crystal, space group, case, functional, result
ordered Mg0.5Cd0.5Te, P3m1, at 300 K, r2SCAN+rVV10, "κL,a 5.8 W/(m K); phonon thermal conductivity along b 5.8 W/(m K); lattice thermal conductivity along [001] 5.0 W/(m K)"
AlRuFeNb, F-43m, at 300 K, r²SCAN, lattice thermal conductivity 38 W/(m K); isotope-pure lattice thermal conductivity (LTC) 43 W/(m K); lattice thermal conductivity of a polycrystal with 100 nm grains 21 W/(m K); phonon thermal diffusivity Dph 14 mm²/s; CV 2.69 MJ/(m³ K); heat-capacity-weighted anharmonic phonon linewidth as a percentage of frequency 0.23
Y4O4S3, Amm2, at 600 K, r²SCAN, "κL,a 4.0 W/(m K); phonon thermal conductivity along b 4.8 W/(m K); lattice thermal conductivity along [001] 1.9 W/(m K)"
Nb2SrKO6F, Immm, at 300 K, r²SCAN, "κL,a 3.8 W/(m K); phonon thermal conductivity along b 3.5 W/(m K); lattice thermal conductivity along [001] 1.2 W/(m K)"